Calculations on n-type conduction in Rb2(OH)Br [P21/m] with HSE06+SOC yield an absolute Seebeck coefficient S(T = 300 K) at doping level N = 1e+18 cm⁻³ of -374 μV/K, an absolute Seebeck coefficient S(T = 300 K) at doping level N = 1e+19 cm⁻³ of -187 μV/K and an absolute Seebeck coefficient S(T = 300 K) at doping level N = 1e+20 cm⁻³ of -56 μV/K.

With r²SCAN, we obtain for HfNiCuAl [P-6m2] a g(EF) of 0.60 per eV per atom.

With r2SCAN+U, we obtain for Rb2MnSnO4 [I-4] a magnitude of the spin contribution to the manganese magnetic moment in the presence of SOC of 4.03 μB.

With r2SCAN+rVV10, we obtain for trigonal SiO2 (10-10) on orthorhombic Ca2Ga2O5 (010) a shortest interatomic distance across the interface of 1.60 Å.

With r²SCAN, we obtain for Pb2O3 (lead sesquioxide) [Pnma] a B/G of 2.69, a speed of longitudinal sound waves of 4.29 km/s, a shear wave velocity of 2.14 km/s, a mean acoustic wave velocity of 2.40 km/s, a Debye characteristic temperature of 290 K and a minimum lattice thermal conductivity of 0.78 W m-1 K-1.

With r²SCAN, we obtain for ordered Zr0.5Ti1.5Fe [P4/mmm] a TC of 633 K, a T_MFA of 798 K and a TCW of 798 K.

With r²SCAN, we obtain for rocksalt cesium fluoride a compression modulus of 26 GPa. Measurements on it find a bulk modulus of 23.89 GPa (NaCl structure, 298 K, from single-crystal elastic constants).

With r²SCAN, we obtain for Te5O4F22 [I41/a] a compression modulus of 8 GPa.